Computed values

Task: estimate the WC result for Ag1 Co1 (P4/mmm) (remark: another spin order may be lower).
Answer: magnetic moment 1.73 μB/formula unit

Task: estimate the HSE result for Pu1 Sn3 (Pm-3m) (remark: not the ground state).
Answer: magnetic moment 5.55 μB/formula unit

Task: estimate the GGA-PBEsol result for Fe1 Ge1 Re1 (P6_3/mmc) (remark: another spin order may be lower).
Answer: magnetic moment 1.7 μB/formula unit

Q: What does GGA-PBE give for B1 Nb5 Si3 (P6_3/mcm)?
A: The magnetic moment is 0.00 μB/formula unit.

Task: estimate the r2SCAN0 result for α-cobalt(II) orthosilicate.
Answer: magnetic moment 1.50 μB/formula unit

Task: estimate the r2SCAN+rVV10 result for I6 Sr1 Th2 (P-3m1).
Answer: magnetic moment 0.00 μB/formula unit

Q: What does r2SCAN+rVV10 give for Cr1 P1 S3 Te1 (C2/m) (remark: other calculations of this phase find no net moment)?
A: The magnetic moment is 3.0 μB/formula unit.

Q: What does r2SCAN+rVV10 give for Al(NO3)2F (Fdd2)?
A: The magnetic moment is 0.00 μB/formula unit.

Q: What does r²SCAN give for Sc1 Si3 (Cmcm)?
A: The magnetic moment is 0.00 μB/formula unit.

Task: estimate the HISS result for Al1 Fe2 Mn1 (P4/mmm).
Answer: magnetic moment 9.53 μB/formula unit

Task: estimate the r2SCAN+U result for Fe1 Mg1 O10 Si4 (P4/ncc).
Answer: magnetic moment 4.0 μB/formula unit

Q: What does r2SCAN+rVV10 give for F2 Si3 Y3 (Cmcm)?
A: The magnetic moment is 0.00 μB/formula unit.